Computed values

According to HSE06 hybrid DFT, interstitial Ti (Ti_i) in Li2Ti6O13 (space group C2/m) (remark: further charges may be stable) has a triple donor level (3+/2+) above E_v of 3.67 eV, a triple donor level (3+/2+) below E_c of 0.96 eV, a double donor level (2+/+) above E_v of 4.08 eV and a double donor level (2+/+) below E_c of 0.55 eV.
At the HSE06 hybrid DFT level, B at the Ge position (B_Ge) in cubic Ca2Ge shows a donor level (+/0) above E_v of 0.45 eV, a donor level (+/0) below E_c of 0.58 eV, an acceptor level (0/-) above E_v of 0.87 eV and an acceptor level (0/-) below E_c of 0.16 eV.
At the r²SCAN with HSE06 band edges level, Al at the Si position (Al_Si) in BeSiAsP (space group Cc) shows an acceptor level (0/-) above E_v of 0.05 eV and an acceptor level (0/-) below E_c of 1.66 eV.
According to HSE06 hybrid DFT, the Pt interstitial (Pt_i) in ZrO2 (space group P42/nmc) (remark: further charges may be stable) has a transition level (5+/4+) above E_v of 1.12 eV, a transition level (5+/4+) below E_c of 4.59 eV, a transition level (4+/2+) above E_v of 2.52 eV, a transition level (4+/2+) below E_c of 3.20 eV, a transition level (2+/0) above E_v of 3.48 eV and a transition level (2+/0) below E_c of 2.24 eV.
According to r²SCAN with HSE06 band edges, W at the Sb position (W_Sb) in PbSb2O6-type CaSb2O6 (space group P-31m) has a donor level (+/0) above E_v of 3.73 eV.
According to HSE06 hybrid DFT, Al on B's site in CaMgB14 (space group Imma) (site 16j at 0.16 0.06 0.84) has a donor level (+/0) above E_v of 0.34 eV and a donor level (+/0) below E_c of 1.43 eV.
At the HSE06 hybrid DFT level, a complex of La at the Hf position and Mg at the Hf position (La_Hf–Mg_Hf) in monoclinic HfO2 (space group P21/c) (remark: the host may rearrange around La_Hf–Mg_Hf(+2); the host may rearrange around La_Hf–Mg_Hf(0)) shows a transition level (2+/0) above E_v of 0.19 eV and a transition level (2+/0) below E_c of 5.50 eV.
At the DD-RSH-CAM level, Au at the Si position (Au_Si) in β-Si3N4 shows a triple acceptor level (2-/3-) above E_v of 4.13 eV and a triple acceptor level (2-/3-) below E_c of 2.79 eV.
According to HSE06 hybrid DFT, the H interstitial (H_i) in Sc2SeS2 (space group Immm) has a transition level (+/-) above E_v of 1.91 eV and a transition level (+/-) below E_c of 0.22 eV.
At the DD-RSH-CAM level, a Cl-site vacancy (V_Cl) in AgBi2Se3Cl (space group P21/m) shows a donor level (+/0) above E_v of 1.17 eV and a donor level (+/0) below E_c of 0.00 eV.
At the r²SCAN with HSE06 band edges level, Al on the Y site (Al_Y) in YAlF6 (space group Fm-3m) (remark: further charges may be stable) shows a donor level (+/0) above E_v of 2.76 eV and a donor level (+/0) below E_c of 6.80 eV.
According to HSE06 hybrid DFT, a Li-site vacancy (V_Li) in Li2Ba2SbAs (space group P-6m2) (position 1a, x/a = 0, y/b = 0, z/c = 0) (remark: further charges may be stable) has an acceptor level (0/-) above E_v of 0.01 eV and an acceptor level (0/-) below E_c of 1.33 eV.
At the HSE06 hybrid DFT level, Cl at the O position (Cl_O) in Al2O3 glass (avg. over sites) (remark: this method failed its lab check; a learned potential made the glass; the carrier often lies away from the defect) shows a donor level (+/0) above E_v of 5.11 eV, a donor level (+/0) below E_c of 0.36 eV, an acceptor level (0/-) above E_v of 4.47 eV, an acceptor level (0/-) below E_c of 0.99 eV, a transition level (+/-) above E_v of 4.79 eV and a transition level (+/-) below E_c of 0.67 eV.
According to r²SCAN with HSE06 band edges, Tb on Sr's site in Sr2VN3 (space group C2/c) (site 8f at 0.25 0.11 0.42) (remark: further charges may be stable; 4f levels left out) has a donor level (+/0) above E_v of 2.50 eV and a donor level (+/0) below E_c of 0.03 eV.
At the DD-RSH-CAM level, Zn at the Si position (Zn_Si) in alpha-quartz SiO2 shows a double acceptor level (-/2-) above E_v of 5.53 eV and a double acceptor level (-/2-) below E_c of 5.42 eV.
According to r²SCAN+rVV10 with HSE06 band edges, interstitial Si (Si_i) in SiAs4Se8 (space group F-43m) (remark: further charges may be stable) has a transition level (4+/2+) above E_v of 0.42 eV, a transition level (4+/2+) below E_c of 0.61 eV, a double donor level (2+/+) above E_v of 1.01 eV, a double donor level (2+/+) below E_c of 0.02 eV, a donor level (+/0) above E_v of 1.03 eV and a donor level (+/0) below E_c of 0.00 eV.
According to r²SCAN+rVV10 with HSE06 band edges, Cl on O's site in Sn3O4 (space group P21/c) (site 4e at 0.23 0.68 0.5) has a donor level (+/0) above E_v of 2.09 eV, a donor level (+/0) below E_c of 0.39 eV, an acceptor level (0/-) above E_v of 2.38 eV and an acceptor level (0/-) below E_c of 0.11 eV.
At the r²SCAN with HSE06 band edges level, Dy on the Rb site (Dy_Rb) in RbDyO2 (space group R-3m) (remark: further charges may be stable; 4f levels left out) shows a double donor level (2+/+) above E_v of 4.33 eV and a double donor level (2+/+) below E_c of 0.75 eV.
At the HSE06 hybrid DFT level, Mg at the Na position (Mg_Na) in NaVO2F2 (space group P21) (remark: further charges may be stable) shows a donor level (+/0) above E_v of 2.64 eV and a donor level (+/0) below E_c of 1.22 eV.
According to HSE06 hybrid DFT, a complex of N at the O position and the H interstitial (N_O–H_i) in cubic Y2O3 (space group Ia-3) has a transition level (4+/3+) above E_v of 0.97 eV, a transition level (4+/3+) below E_c of 4.69 eV, a transition level (3+/0) above E_v of 1.25 eV, a transition level (3+/0) below E_c of 4.41 eV, a transition level (0/2-) above E_v of 4.53 eV and a transition level (0/2-) below E_c of 1.13 eV.
According to r²SCAN+rVV10 with HSE06 band edges, As at the Ge position (As_Ge) in Ba2GeSb4S10 (space group P42/mbc) has a transition level (+/-) above E_v of 1.16 eV and a transition level (+/-) below E_c of 0.70 eV.
At the HSE06 hybrid DFT level, Ga at the Be position (Ga_Be) in SrBe3O4 (space group P-62c) (4f site at (1/3, 2/3, 0.57)) shows a transition level (+/-) above E_v of 4.45 eV and a transition level (+/-) below E_c of 1.27 eV.
According to r2SCAN meta-GGA, a complex of Be at the B position and C at the N position (Be_B–C_N) in hexagonal BN has a donor level (+/0) above E_v of -0.04 eV, an acceptor level (0/-) above E_v of 1.41 eV and a double acceptor level (-/2-) above E_v of 3.03 eV.
At the HSE06 hybrid DFT level, the H interstitial (H_i) in Dy2OS2 (space group P21/c) (remark: 4f levels left out) shows a transition level (+/-) above E_v of 1.94 eV and a transition level (+/-) below E_c of 1.60 eV.